Simulation summary

Compound & Symmetry & Method & Result \\
\hline
Cr2Hf & Cmcm, no. 63 & DFT (r2SCAN) & Hf 5d PDOS at EF (states/eV/Hf atom) 0.42; Cr 3d PDOS at EF (states/eV/Cr atom) 0.62 \\
V12MnGe3 & Pmmm & DFT (r2SCAN) & V 3d PDOS at EF (states/eV/V atom) 0.94; Mn 3d PDOS at EF (states/eV/Mn atom) 0.52; Ge 4s PDOS at EF (states/eV/Ge atom) 0.014; Ge 4p PDOS at EF (states/eV/Ge atom) 0.11 \\